Calculated properties

Q: What does r²SCAN give for χ-Mo5Re24?
A: The permittivity at 633 nm (ε1) is 1.9 and the permittivity at 633 nm (ε2) is 39.

Q: What does r²SCAN give for Zr5AgPb3 [P63/mcm]?
A: The permittivity at 633 nm (ε1) is 4.6 and the permittivity at 633 nm (ε2) is 19.

Task: estimate the r²SCAN result for ZrIr5P [P4/mmm].
Answer: permittivity at 633 nm (ε1) 3.9 and permittivity at 633 nm (ε2) 18

Task: estimate the r²SCAN result for CuCo3Pd2Se8 [R3m].
Answer: permittivity at 633 nm (ε1) 3.8 and permittivity at 633 nm (ε2) 18

Q: What does r²SCAN give for Y3SnC [Pm-3m]?
A: The permittivity at 633 nm (ε1) is 5.6 and the permittivity at 633 nm (ε2) is 16.

Q: What does r²SCAN give for HfFeC [P-62m]?
A: The permittivity at 633 nm (ε1) is 8.9 and the permittivity at 633 nm (ε2) is 16.

Task: estimate the r²SCAN result for La2Au2SnGe [P3m1].
Answer: permittivity at 633 nm (ε1) -1.5 and permittivity at 633 nm (ε2) 18

Q: What does r²SCAN give for Hf5N4 [I4/m]?
A: The permittivity at 633 nm (ε1) is -0.80 and the permittivity at 633 nm (ε2) is 26.

Q: What does r²SCAN give for Ba2AgIn3Ga4 [P-4m2]?
A: The permittivity at 633 nm (ε1) is -0.80 and the permittivity at 633 nm (ε2) is 25.

Q: What does r²SCAN give for Ni3Zn [Pmmn]?
A: The permittivity at 633 nm (ε1) is -13 and the permittivity at 633 nm (ε2) is 19.

Task: estimate the r²SCAN result for CrFe2Co [P4/mmm].
Answer: permittivity at 633 nm (ε1) 4.5 and permittivity at 633 nm (ε2) 41

Q: What does r²SCAN+rVV10 give for CuS2F [C2221]?
A: The permittivity at 633 nm (ε1) is 0.95 and the permittivity at 633 nm (ε2) is 15.